DFT results

r2SCAN meta-GGA gives CrLi4SbPo2O12 (P1, #1) a ΔE_hull of 135 meV atom⁻¹, a cohesion energy of 4.12 eV atom⁻¹, a density of 6.02 g cm⁻³ and an E_form (SOC) of -1.511 eV atom⁻¹.

r²SCAN+rVV10 predicts that RbCuIn2Br8 (R-3) has a ΔE_hull of 58 meV atom⁻¹, a cohesion energy of 2.86 eV atom⁻¹ and a density of 4.54 g cm⁻³.

r2SCAN meta-GGA predicts that Li4P4O8N4H4·4H2O (P-1) has a ΔE_hull of 64 meV atom⁻¹, a cohesion energy of 4.30 eV atom⁻¹ and a density of 1.99 g cm⁻³.

r²SCAN+rVV10 predicts that C13H14Cl2SiZr (P-1, #2) has a ΔE_hull of 156 meV atom⁻¹, a cohesion energy of 4.95 eV atom⁻¹ and a density of 1.80 g cm⁻³.

r²SCAN+rVV10 predicts that CsLaFeZr6Cl18 (P-31c) has a ΔE_hull of 0.0 meV atom⁻¹, a cohesion energy of 4.75 eV atom⁻¹ and a density of 3.45 g cm⁻³.

r²SCAN+rVV10 gives Cs2RbBi2Cl9 (P321) a ΔE_hull of 15 meV atom⁻¹, a cohesion energy of 3.15 eV atom⁻¹, a density of 3.94 g cm⁻³ and an E_form (SOC) of -1.710 eV atom⁻¹.

r2SCAN meta-GGA predicts that TaTi8AlCa10Si10O50 (P-1, #2) has a ΔE_hull of 1 meV atom⁻¹, a cohesion energy of 6.55 eV atom⁻¹, a density of 3.74 g cm⁻³, an E_form (SOC) of -3.313 eV atom⁻¹ and a SOC-corrected cohesive energy of 6.53 eV atom⁻¹.

r²SCAN+rVV10 gives Sn2NaCl5 (Pnnm, #58) a ΔE_hull of 0.0 meV atom⁻¹, a cohesion energy of 3.28 eV atom⁻¹, a density of 3.48 g cm⁻³ and an E_form (SOC) of -1.448 eV atom⁻¹.

r²SCAN+rVV10 gives AgYTe2 (R-3m, #166) a ΔE_hull of 155 meV atom⁻¹, a cohesion energy of 4.06 eV atom⁻¹, a density of 5.11 g cm⁻³ and an E_form (SOC) of -0.919 eV atom⁻¹. In experiments on AgYTe2 (trigonal, CuScS2 type, P3m1), the density is 6.6 g/cm³ (X-ray).

r²SCAN+rVV10 predicts that sulvanite-type Cu3VTe4 (P-43m) has a ΔE_hull of 0.0 meV atom⁻¹, a cohesion energy of 3.69 eV atom⁻¹, a density of 6.25 g cm⁻³ and an E_form (SOC) of -0.269 eV atom⁻¹.

r²SCAN+rVV10 predicts that CH3Cl3Sn (Pnma, #62) has a ΔE_hull of 42 meV atom⁻¹, a cohesion energy of 3.44 eV atom⁻¹, a density of 2.61 g cm⁻³ and an E_form (SOC) of -0.675 eV atom⁻¹.

r2SCAN meta-GGA predicts that Zn2MgO3 (P-3m1, #164) has a ΔE_hull of 68 meV atom⁻¹, a cohesion energy of 4.21 eV atom⁻¹ and a density of 5.87 g cm⁻³.